DFT results

Calculations on Ta2CSi (Pmmn) with PET-MAD-S 1.6 (machine-learned potential) yield a unit cell volume of 110.4 Å³ and a number of formula units Z of 2.
Calculations on Na₃Y₂CrO₆ (No. 12) with r²SCAN+U yield a unit cell volume (Z = 2) of 302.2 Å³.
With PET-MAD-S 1.6 (machine-learned potential), we obtain for Li₉Ge₄ (No. 194) a volume of the unit cell (26 atoms) of 404.4 Å³.
Calculations on KIr2As2 (I4/mmm) with DFT-r2SCAN yield a unit cell volume (Z = 2) of 216.4 Å³ and a volume per atom of 21.64 Å³.
With rev-vdW-DF2, we obtain for beta-GaS (P63/mmc) a conventional cell volume of 174.6 Å³, a number of formula units Z of 4 and a volume per atom of 21.83 Å³.
With DFT-r2SCAN, we obtain for Ca₂ZnNBi (No. 11) a unit-cell volume of 226.3 Å³, a number of atoms in the cell of 10 and a volume per atom of 22.63 Å³.
With AM05, we obtain for hcp cobalt a volume of the unit cell of 20.56 Å³, a number of atoms in the cell of 2 and a volume per atom of 10.28 Å³.
With DFT-PBEsol, we obtain for Ti₂WNbC₄ (No. 99) a cell volume V of 82.09 Å³ and a number of formula units Z of 1.
Calculations on MgHgSi (No. 216) with DFT-r2SCAN yield a unit cell volume of 252.5 Å³ and a number of atoms in the cell of 12.
Calculations on YScCTe (No. 164) with AM05 yield a cell volume of 156.8 Å³, a number of formula units Z of 2 and a volume per atom of 19.60 Å³.
Calculations on Zn₂SeTe (No. 115) with DFT-PBE yield a volume of the unit cell (4 atoms) of 105.3 Å³.
Calculations on lead(II) fluoride (No. 139) with r²SCANh yield a conventional cell volume (Z = 2) of 87.42 Å³ and a volume per atom of 14.57 Å³.